First-principles data

We ran r2SCAN+U on LaMn4O(BO3)3 (Cm) and found that its largest local spin moment inside an integration sphere is 4.24 Bohr magnetons, its average spin splitting in the highest 1 eV of occupied states is 0.019 eV, its average spin splitting in the lowest 1 eV of unoccupied states is 0.025 eV and its stabilization energy of the best altermagnetic state over the best competing magnetic state is 1.8 meV per magnetic atom. We ran r2SCAN + spin-orbit coupling on electrons in Bi2O2(TeO3) (Aem2) and found that its Seebeck coefficient at 900 K and a carrier concentration of 1e+18 cm⁻³ is -611 μV K⁻¹, its Seebeck coefficient at 900 K and a carrier concentration of 1e+19 cm⁻³ is -413 μV K⁻¹, its Seebeck coefficient at 900 K and a carrier concentration of 1e+20 cm⁻³ is -216 μV K⁻¹ and its Seebeck coefficient at 900 K and a carrier concentration of 1e+21 cm⁻³ is -33 μV K⁻¹. We ran r²SCAN on the (211) tetragonal Pb₁₅CrS₃₂ surface (I4) (remark: may be polar) and found that its specific surface energy is 0.4 J/m². We ran r²SCAN on Mg6PtAg3 (P21/m) and found that its 5d-projected local density of states at the Fermi level per eV per platinum atom is 0.16 and its 4d-projected local density of states at the Fermi level per eV per silver atom is 0.023.